| crystal | symmetry | functional | remark | result |
|---|---|---|---|---|
| BaSi5 | Imma, No. 74 | r²SCAN+rVV10 | - | V/N 20.6 Å³/atom |
| AlMgCaF7 | Imma, No. 74 | DFT (r2SCAN) | - | ρ 3.03 g/cm3; cohesive energy 5.29 eV per atom |
| FeLi4Sb2 | P4/nmm, No. 129 | DFT (r2SCAN) | or more | m*_e along the heaviest axis 50 m_e |
| TaC | P-62m, No. 189 | DFT-LDA | - | N(E) within ~0.2 eV of E_F 0.663 states/eV per atom |